Calculated properties

Sn₂PtNiLa (P4/nmm) | r²SCAN | energy above the hull (EAH): 28 meV/atom | cohesion energy: 4.92 eV per atom | DOS at the Fermi level: 0.58 per eV per atom | Sommerfeld constant without mass enhancement: 6.80 mJ/(mol K²) | theoretical density: 9.80 g/cm³ | E_form (SOC): -0.753 eV per atom
Y₃SiO (Pnma) | r²SCAN | energy above the hull (EAH): 76 meV/atom | cohesion energy: 5.61 eV per atom | DOS at the Fermi level: 0.29 per eV per atom | Sommerfeld constant without mass enhancement: 3.45 mJ/(mol K²) | theoretical density: 4.96 g/cm³
ScCoPdGa (F-43m) | r²SCAN | energy above the hull (EAH): 44 meV/atom | cohesion energy: 4.55 eV per atom | DOS at the Fermi level: 0.30 per eV per atom | Sommerfeld constant without mass enhancement: 2.88 mJ/(mol K²) | theoretical density: 7.82 g/cm³
La8Bi3Sb3 (C2) | r2SCAN+rVV10 | energy above the hull (EAH): 13 meV/atom | cohesion energy: 4.79 eV per atom | DOS at the Fermi level: 1.03 per eV per atom | Sommerfeld constant without mass enhancement: 34.0 mJ/(mol K²) | theoretical density: 7.50 g/cm³ | E_form (SOC): -1.224 eV per atom